WC predicts that MgY$_2$Al in Fm$\bar{3}$m, cubic has a density of electronic states g(E) within roughly 0.2 eV on either side of the Fermi level of 0.587 states/eV per atom and an avg. Fermi velocity v$_F$ of 3.397 10⁵ m/s.
r²SCAN+U predicts that Ti$_3$O$_5$ in P1, triclinic has a bulk modulus of 180 GPa.
r²SCAN+rVV10 gives C$_{10}$H$_6$N$_2$O$_4$ in P$\bar{1}$, triclinic a density of states effective mass for electrons of 10 m₀, an effective density of states in the conduction band at 300 K of 8.1e+20 cm^-3, a ΔE to next CB of 0.01 eV, a valence-band hole effective mass of 5.2 m₀, a hole DOS mass m$_{dh}$ of 7.5 m₀ and a N$_V$ (300 K) of 5.2e+20 cm^-3.
DFT-r2SCAN gives SrRh$_2$Zn$_3$ in P6/mmm, hexagonal a nearest-neighbour bond length d(Rh–Zn) of 2.55 Å and a nearest-neighbour bond length d(Sr–Rh) of 3.23 Å.
GW (G0W0 from r²SCAN) gives K$_2$TaNbO$_6$ in Cm, monoclinic (-1% uniaxial strain along [001]) a calculated E$_{gap}$ of 3.52 eV. In the lab, unstrained KTa0.5Nb0.5O3 (alloy) shows a band gap of 3.6 eV.
r²SCAN+rVV10 gives NbOBr$_2$Cl in C2, monoclinic a bulk/shear modulus ratio of 1.50, a v$_l$ of 2.95 km/s, a transverse acoustic velocity of 1.75 km/s, a v$_m$ of 1.94 km/s, a T$_D$ of 198 K and a minimum lattice contribution to the thermal conductivity of 0.42 W m⁻¹ K⁻¹.
DFT-r2SCAN gives LiScF4 in I41/a an electronic dielectric permittivity ε$_{el}$ (r2SCAN meta-GGA) of 2.44.
DFT-HSE06 gives Ag2Hg3US6 in No. 12 a calculated minimum direct band gap of 1.28 eV, a calculated E$_{gap}$ with SO coupling of 0.90 eV and a calculated lowest direct bandgap including spin-orbit interaction of 1.07 eV.
DFT-r2SCAN gives LiBiTi$_2$O$_6$ in R3, rhombohedral a formation energy of -2.64 eV per atom.
DFT-r2SCAN gives LaPtGa$_2$Si in I4mm, tetragonal a bulk modulus of 102 GPa.
r²SCAN+rVV10 predicts that Ru$_4$ZnGa$_2$Sn(001) in P4/mmm, tetragonal has a work function φ of 4.45 eV.
r²SCAN+rVV10 shifted to the HSE06 gap predicts that Tl2RuCl4F2 in No. 12 has a refractive index along the c axis at 589 nm of 2.04, a n(589 nm) for E ⊥ bc of 2.10 and a refractive index for 589 nm light polarised parallel to the b-axis of 2.23.